DFT results

* BaMnP2O7 [P21/c, monoclinic], (011) facet, Ba termination above O, Mn and O: r2SCAN+U offset of occupied surface levels above the VB edge 0.18 eV, unoccupied surface-state depth (Ec − Ess) 0.52 eV, scalar surface stress ½ Tr f (positive if tensile) 0.1 N/m
* Sr4Bi2O (strontium bismuth oxide) [I4/mmm, tetragonal], (101) facet, a half layer of SrO termination above Sr: r2SCAN+rVV10 offset of occupied surface levels above the VB edge 0.15 eV, unoccupied surface-state depth (Ec − Ess) 0.22 eV, scalar surface stress ½ Tr f (positive if tensile) 0.0 N/m
* MnWF6 (manganese tungsten fluoride) [R-3, rhombohedral], (01-12) facet, F termination above 2 F: r2SCAN+U offset of occupied surface levels above the VB edge 0.39 eV, scalar surface stress ½ Tr f (positive if tensile) -0.1 N/m
* Hf3O3N2 [Cm, monoclinic], (010) facet, Hf3O3N2 termination above Hf3O3N2: r²SCAN offset of occupied surface levels above the VB edge 0.67 eV, scalar surface stress ½ Tr f (positive if tensile) 1.8 N/m
* LiBeAs (lithium beryllium arsenide) [P4/nmm, tetragonal], (100) facet, a half layer of LiBeAs termination above LiBeAs: r²SCAN offset of occupied surface levels above the VB edge 0.49 eV, unoccupied surface-state depth (Ec − Ess) 0.29 eV, scalar surface stress ½ Tr f (positive if tensile) 0.2 N/m
* C7H7MnN7O [Cc, monoclinic], (010) facet, N termination above H, N (out of CN), H (out of CH2), HN (out of CHN), C (out of CHN), CH (out of CH2), C (out of CN), 2 H, C and N: r2SCAN+rVV10 offset of occupied surface levels above the VB edge 0.37 eV, scalar surface stress ½ Tr f (positive if tensile) 0.2 N/m
* NaCaAsO4 [Pnma, orthorhombic], (010) facet, a half layer of Na termination above O: r²SCAN offset of occupied surface levels above the VB edge 0.61 eV, scalar surface stress ½ Tr f (positive if tensile) 0.2 N/m
* hemisodium phosphate [P21/c, monoclinic], (001) facet, H (out of HO2) termination above O (out of PO), H, O, P (out of PO), 2 O (out of HO2) and HO2: r²SCAN offset of occupied surface levels above the VB edge 0.25 eV, scalar surface stress ½ Tr f (positive if tensile) -0.1 N/m
* β-lithium orthotantalate, (010) facet, Li3O3 termination above TaO: r²SCAN offset of occupied surface levels above the VB edge 0.31 eV, scalar surface stress ½ Tr f (positive if tensile) 1.7 N/m
* Ba2ZnS3 [Pnma], (100) surface, ending in Ba over S and S: r2SCAN+rVV10 offset of occupied surface levels above the VB edge 0.25 eV, unoccupied surface-state depth (Ec − Ess) 0.21 eV, scalar surface stress ½ Tr f (positive if tensile) 0.3 N/m
* rock-salt YN [Fm-3m], (110) surface, ending in YN over YN: r²SCAN offset of occupied surface levels above the VB edge 0.32 eV, scalar surface stress ½ Tr f (positive if tensile) 0.9 N/m
* Ca2P2S6 [P21/c], (010) surface, ending in half a plane of S over half a plane of S and CaP: r²SCAN offset of occupied surface levels above the VB edge 0.22 eV, scalar surface stress ½ Tr f (positive if tensile) 0.0 N/m
* InCrO4F [C2/m, monoclinic], (11-1) facet, O (out of CrO) termination above Cr (out of CrO) and 2 O: r²SCAN offset of occupied surface levels above the VB edge 0.40 eV, scalar surface stress ½ Tr f (positive if tensile) 0.5 N/m
* strontium cobalt tungstate [P21/c, monoclinic], (10-1) facet, O termination above O and O: r2SCAN+U offset of occupied surface levels above the VB edge 0.25 eV, scalar surface stress ½ Tr f (positive if tensile) 0.4 N/m
* SrAl2SiO3N2 [P212121, orthorhombic], (010) facet, N (out of AlN) termination above Al (out of AlN), Sr, O, AlON, SiO, SiO, AlON, O, Sr, AlN, AlN and Sr: r²SCAN offset of occupied surface levels above the VB edge 1.04 eV, unoccupied surface-state depth (Ec − Ess) 0.87 eV, scalar surface stress ½ Tr f (positive if tensile) -0.5 N/m
* Ba2LaTaO6 (barium lanthanum tantalum oxide) [P21/c, monoclinic], (010) facet, O termination above O and Ba2LaTaO2: r²SCAN offset of occupied surface levels above the VB edge 0.20 eV, scalar surface stress ½ Tr f (positive if tensile) 1.2 N/m
* Sr2Co(BO3)2 [C2/m, monoclinic], (20-1) facet, O termination above B: r2SCAN+U offset of occupied surface levels above the VB edge 0.74 eV, scalar surface stress ½ Tr f (positive if tensile) -0.5 N/m
* GdPS [Pnma, orthorhombic], (101) facet, Gd termination above Gd and S: r²SCAN offset of occupied surface levels above the VB edge 0.15 eV, scalar surface stress ½ Tr f (positive if tensile) 0.8 N/m
* KCdZn2(BO3)2F [P-31c, trigonal], (11-20) facet, O termination above O: r²SCAN offset of occupied surface levels above the VB edge 0.98 eV, scalar surface stress ½ Tr f (positive if tensile) 0.7 N/m
* alpha-quartz silica [P3221, trigonal], (10-10) facet, Si termination above O: r²SCAN offset of occupied surface levels above the VB edge 1.88 eV, unoccupied surface-state depth (Ec − Ess) 0.30 eV, scalar surface stress ½ Tr f (positive if tensile) -0.3 N/m
* potassium nitrate [R3m, rhombohedral], (11-20) facet, O termination above KNO: r²SCAN offset of occupied surface levels above the VB edge 0.19 eV, scalar surface stress ½ Tr f (positive if tensile) 0.3 N/m
* YCuOTe [P4/nmm, tetragonal], (101) facet, Y termination above CuO: r²SCAN offset of occupied surface levels above the VB edge 0.38 eV, unoccupied surface-state depth (Ec − Ess) 0.35 eV, scalar surface stress ½ Tr f (positive if tensile) -0.1 N/m
* petedunnite (CaZnSi2O6), (11-1) facet, CaO termination above SiO: r²SCAN offset of occupied surface levels above the VB edge 0.37 eV, unoccupied surface-state depth (Ec − Ess) 0.19 eV, scalar surface stress ½ Tr f (positive if tensile) -0.6 N/m
* Na(H3PO4)(HSO4) [P21, monoclinic], (10-1) facet, NaHO termination above O: r2SCAN+rVV10 offset of occupied surface levels above the VB edge 0.19 eV, scalar surface stress ½ Tr f (positive if tensile) -0.1 N/m
* actinium chloride [P63/m, hexagonal], (10-10) facet, Cl termination above Cl and Ac: r2SCAN+rVV10 offset of occupied surface levels above the VB edge 0.17 eV, scalar surface stress ½ Tr f (positive if tensile) 0.5 N/m